Computed values

tetragonal LaCuOS (lanthanum copper oxysulfide) in P4/nmm, #129, N-on-S substitution, at the allowed chemical potentials that minimize its formation energy
functional: r2SCAN with HSE06 band edges
remark: further charges may be stable
defect formation enthalpy with the Fermi energy at midgap: 3.44 eV

SrThBr6 in Pmma, interstitial H, in the growth that favours it most
functional: r2SCAN+rVV10 with HSE06 band edges
defect formation enthalpy with the Fermi energy at midgap: 1.58 eV

YVO4 in Cmcm, Mg on Y's site, in the growth that favours it most
functional: r2SCAN with HSE06 band edges
defect formation enthalpy with the Fermi energy at midgap: 0.93 eV

anti-La2O3-type Mg$_3$Sb$_2$, Te-on-Sb substitution, at the allowed chemical potentials that minimize its formation energy
functional: r2SCAN+rVV10 with HSE06 band edges
defect formation enthalpy with the Fermi energy at midgap: 0.15 eV

orthorhombic CoSbS$_3$ in Pnma, #62, Sb-site vacancy, at the allowed chemical potentials that minimize its formation energy
functional: r2SCAN with HSE06 band edges
remark: further charges may be stable
defect formation enthalpy with the Fermi energy at midgap: 0.89 eV

tetragonal Al$_2$SbAs in I$\bar{4}$2d, #122, As self-interstitial, at the allowed chemical potentials that minimize its formation energy
functional: r2SCAN+rVV10 with HSE06 band edges
defect formation enthalpy with the Fermi energy at midgap: 3.48 eV

hexagonal CdS (cadmium sulfide) in P6$_3$mc, #186, F-on-S substitution, 2a (0, 0, 0.13), allowed μ$_i$ giving the lowest defect ΔH$_f$
functional: r2SCAN+rVV10 with HSE06 band edges
remark: further charges may be stable
defect formation enthalpy with the Fermi energy at midgap: 0.50 eV

trigonal Cd$_2$SeS in P3m1, #156, Li-on-Cd substitution, 1a (0, 0, 0), allowed μ$_i$ giving the lowest defect ΔH$_f$
functional: r2SCAN+rVV10 with HSE06 band edges
defect formation enthalpy with the Fermi energy at midgap: 0.37 eV

monoclinic Sr$_3$Ba$_2$As$_4$ in P2$_1$/c, #14, As-site vacancy, Wyckoff position 4e (0.0, 0.11, 0.61), at the chemical potential limit most favorable to the defect
functional: r2SCAN+rVV10 with HSE06 band edges
remark: further charges may be stable
defect formation enthalpy with the Fermi energy at midgap: 0.63 eV

stannite Ag2CdGeSe4 in I-42m, Er on Cd's site, in the growth that favours it most
functional: r2SCAN+rVV10 with HSE06 band edges
defect formation enthalpy with the Fermi energy at midgap: 1.05 eV

cubic ZnMg$_3$Te$_4$ in P$\bar{4}$3m, #215, Mg on the Zn site, at the allowed chemical potentials that minimize its formation energy
functional: r2SCAN+rVV10 with HSE06 band edges
remark: Its formation energy is below zero at every Fermi level, so either the crystal takes up this defect in bulk, or a competing phase that would limit it isn't listed
defect formation enthalpy with the Fermi energy at midgap: -0.11 eV

cubic SnTiBa$_2$O$_6$ in Fm$\bar{3}$m, #225, F-on-O substitution, at the allowed chemical potentials that minimize its formation energy
functional: r2SCAN with HSE06 band edges
remark: further charges may be stable
defect formation enthalpy with the Fermi energy at midgap: 0.02 eV

Hg3CdS4 in I-42m, S vacancy, in the growth that favours it most
functional: r2SCAN+rVV10 with HSE06 band edges
remark: further charges may be stable
defect formation enthalpy with the Fermi energy at midgap: 0.51 eV

orthorhombic MoCu$_2$O$_4$ in Fddd, #70, O self-interstitial, at the allowed chemical potentials that minimize its formation energy
functional: r2SCAN with HSE06 band edges
remark: further charges may be stable
defect formation enthalpy with the Fermi energy at midgap: 0.83 eV

CsCdAsSe3 in P21/c, Li on Cd's site, in the growth that favours it most
functional: r2SCAN+rVV10 with HSE06 band edges
remark: further charges may be stable
defect formation enthalpy with the Fermi energy at midgap: -0.13 eV

monoclinic Zn$_3$Ag$_2$F$_8$ in C2/m, #12, F-site vacancy, 8j site at (0.1, 0.22, 0.19), most favorable growth conditions for the defect
functional: r2SCAN with HSE06 band edges
defect formation enthalpy with the Fermi energy at midgap: 1.30 eV